Computed values

V6MoMn (space group Cmmm) | SevenNet-0 (machine-learned potential) | conventional cell volume (Z = 2): 214.4 Å³
LiCu4As (space group No. 63) | r2SCAN+rVV10 | conventional cell volume (24 atoms): 314.2 Å³